triclinic C6H14F2N2O10Sn2 in #2, at 3 GPa / TASK (remark: doubtful) / electron effective mass m*: 3.06 m_0
orthorhombic Ta3S2 in #39 / DFT (r2SCAN) / dNN(Ta–S): 2.44 Å / distance between nearest tantalum atoms: 2.82 Å
cubic Rb2KScH6 in #225 / DFT (r2SCAN) / energy above hull (E_hull): 22 meV atom⁻¹ / cohesive energy Ec: 2.42 eV/atom / volumetric mass density: 2.28 g/cm³
BaMgGa2 in I41/amd / r2SCAN+rVV10 / magnetization M: 0.00 μB per atom
orthorhombic ZrVGe2 in #58 / DFT (r2SCAN) (remark: the magnetic order is undecided) / maximum atomic magnetic moment μ_max: 1.10 μB / magnetic polarization J: 0.08 T / unsigned degree of spin polarisation at EF: 3 %
monoclinic K2Cd2OSe2 in #12, +1.5% isotropic strain within the (010) plane / SevenNet-0 (machine-learned potential) / volume per atom: 27.4 Å3/atom
trigonal LiPuVF6 in #163 / r2SCAN+U shifted to the HSE06 gap / n(E ⊥ c) at 589 nm: 1.68 / index of refraction for c-polarized light (589 nm): 1.75
rhombohedral NiGe(BO3)2 in #148, start: r²SCAN / spin-polarised G₀W₀@r2SCAN (with r2SCAN+U's spin-orbit coupling added) / Eg (r²SCAN+G₀W₀+SOC): 6.11 eV / CBM exchange splitting Δex (G₀W₀/r²SCAN + SOC): 0.07 eV
Cu4Ti3S6 in P21/m / DFT (r2SCAN) / incompressibility: 98 GPa
cubic CuPdP in #216 / HSE12s / incompressibility: 140 GPa
(100) orthorhombic Y3GaS surface in #63, Y3GaS termination above Y3GaS / r2SCAN+rVV10 / workfunction: 3.14 eV
hexagonal ordered GdBeGe0.5Si0.5 in #187 / DFT (r2SCAN) / real part of the dielectric constant at a wavelength of 633 nm: 6.7 / imaginary part of the dielectric function at 633 nm: 18
grossite CaAl4O7 / rev-vdW-DF2 / formation enthalpy: -3.22 eV/atom [expt.: formation enthalpy -4023 kJ/mol, or -3.475 eV/atom (monoclinic)]
VNb2TaC4 in Pmm2 / PET-OMat-S (machine-learned potential) / formation enthalpy: -0.51 eV/atom
Ru2ZnAl3 in P4/mmm / DFT (r2SCAN) / colour parameter L*: 76 / a* value: 1 / b* (CIELAB color): 5 / colour coordinate C* (CIELAB): 5
glassy Ge25Se70S5 (at.%) / r2SCAN+rVV10 (remark: a learned potential made the glass) / harmonic cV at 500 K: 0.324 J/(g K) / harmonic cV at 600 K: 0.327 J/(g K)